First-principles data

With r2SCAN, we obtain for trigonal AcScSO₆ (P312, trigonal) a hole effective mass (harmonic mean over directions) of 1.252 mₑ.
Calculations on CuCoS2 (R-3m) with r2SCAN+rVV10 yield a hole effective mass (harmonic mean over directions) of 0.912 mₑ.
With r2SCAN+D3(BJ)+SOC, we obtain for monoclinic C₂Cl₃N (P2₁/c, monoclinic) (at 1.5 GPa) a hole effective mass (harmonic mean over directions) of 2.782 mₑ.
With HLE16, we obtain for triclinic Li₃Hg₂In₃Se₆S₂ (P1, triclinic) a hole effective mass (harmonic mean over directions) of 0.741 mₑ.
Calculations on Ga4BP5 (R3m) with LDA yield a hole effective mass (harmonic mean over directions) of 0.223 mₑ.
With PBEsol, we obtain for tetragonal B₃N₂P (I-4m2, tetragonal) (remark: doubtful) a hole effective mass (harmonic mean over directions) of 0.272 mₑ.
Calculations on hexagonal MgCdZnS₃ (P6₃mc, hexagonal) with r2SCAN+rVV10 yield a hole effective mass (harmonic mean over directions) of 0.673 mₑ.
Calculations on tetragonal RbMgBi (P4/nmm, tetragonal) with PBEsol+D3 yield a hole effective mass (harmonic mean over directions) of 0.397 mₑ.
Calculations on tetragonal Cs₂TaOBrF₄ (I4mm, tetragonal) with OFR2 yield a hole effective mass (harmonic mean over directions) of 1.678 mₑ.
Calculations on orthorhombic BaSe₃ (barium triselenide) (Cmcm, orthorhombic) with mTASK yield a hole effective mass (harmonic mean over directions) of 0.884 mₑ.
With EV93, we obtain for monoclinic Lu₂Ge₂O₇ (lutetium pyrogermanate) (C2/m, monoclinic) (remark: doubtful) a hole effective mass (harmonic mean over directions) of 2.992 mₑ.
With r2SCAN, we obtain for tetragonal CaSiP₂ (I-42d, tetragonal) a hole effective mass (harmonic mean over directions) of 0.420 mₑ and a highest Gamma-point phonon wavenumber of the calculated cell of 506.4 1/cm.